We ran DFT-r2SCAN on Ti4MoC4N in R-3m and found that its formation energy relative to the convex hull is 57 meV per atom, its cohesive energy E_c is 6.96 eV atom⁻¹, its DOS at E_F is 0.34 per eV per atom, its Sommerfeld parameter γ from the bare DOS at E_F is 7.9 mJ/(mol K²) and its mass density is 5.79 g/cm^3.
We ran DFT-r2SCAN on Pt2SnSi in No. 59 and found that its formation energy relative to the convex hull is 32 meV per atom, its cohesive energy E_c is 5.44 eV atom⁻¹, its DOS at E_F is 0.31 per eV per atom, its Sommerfeld parameter γ from the bare DOS at E_F is 2.88 mJ/(mol K²), its mass density is 12.41 g/cm^3 and its heat of formation with spin-orbit effects included is -0.587 eV atom⁻¹.
When Ni3Pd13 in No. 38 is calculated with DFT-r2SCAN, the formation energy relative to the convex hull is 20 meV per atom, the cohesive energy E_c is 4.20 eV atom⁻¹, the DOS at E_F is 0.86 per eV per atom, the Sommerfeld parameter γ from the bare DOS at E_F is 32.3 mJ/(mol K²) and the mass density is 11.28 g/cm^3.
When Ca3Pt3Al in No. 63 is calculated with DFT-r2SCAN, the formation energy relative to the convex hull is 23 meV per atom, the cohesive energy E_c is 4.87 eV atom⁻¹, the DOS at E_F is 0.39 per eV per atom, the Sommerfeld parameter γ from the bare DOS at E_F is 6.44 mJ/(mol K²), the mass density is 7.93 g/cm^3 and the heat of formation with spin-orbit effects included is -1.002 eV atom⁻¹.
When La2RhAu3Al4 in No. 115 is calculated with DFT-r2SCAN, the formation energy relative to the convex hull is 51 meV per atom, the cohesive energy E_c is 4.64 eV atom⁻¹, the DOS at E_F is 0.58 per eV per atom, the Sommerfeld parameter γ from the bare DOS at E_F is 13.6 mJ/(mol K²), the mass density is 8.84 g/cm^3 and the heat of formation with spin-orbit effects included is -0.873 eV atom⁻¹.
We ran DFT-r2SCAN on MnIrPd6 in No. 225 and found that its formation energy relative to the convex hull is 58 meV per atom, its cohesive energy E_c is 4.51 eV atom⁻¹, its DOS at E_F is 1.09 per eV per atom, its Sommerfeld parameter γ from the bare DOS at E_F is 20.48 mJ/(mol K²), its mass density is 12.46 g/cm^3 and its heat of formation with spin-orbit effects included is -0.147 eV atom⁻¹.
When K4Cu3CdF12 in No. 229 is calculated with DFT-r2SCAN, the formation energy relative to the convex hull is 32 meV per atom, the cohesive energy E_c is 3.77 eV atom⁻¹, the DOS at E_F is 0.15 per eV per atom, the Sommerfeld parameter γ from the bare DOS at E_F is 7.2 mJ/(mol K²) and the mass density is 4.13 g/cm^3.
When La6Bi2Sb3Se in C2/m is calculated with r2SCAN+rVV10, the formation energy relative to the convex hull is 8 meV per atom, the cohesive energy E_c is 5.04 eV atom⁻¹, the DOS at E_F is 0.23 per eV per atom, the Sommerfeld parameter γ from the bare DOS at E_F is 6.5 mJ/(mol K²), the mass density is 6.86 g/cm^3 and the heat of formation with spin-orbit effects included is -1.573 eV atom⁻¹.